Calculations on CsAgF4 (P4/mmm) with r2SCAN meta-GGA yield a conventional cell volume of 111.5 Å³ and a number of atoms in the cell of 6.

Calculations on S (P3221, no. 154) with r2SCAN+rVV10 yield a conventional cell volume (9 atoms) of 214.3 Å³.

With MACE-MPA-0 (machine-learned potential), we obtain for MnS2 (Pa-3, no. 205) a conventional cell volume (Z = 4) of 164.2 Å³.

Calculations on TiO2 (C2/m) with PET-OMat-S (machine-learned potential) yield a conventional cell volume of 216.3 Å³ and a number of atoms in the cell of 18.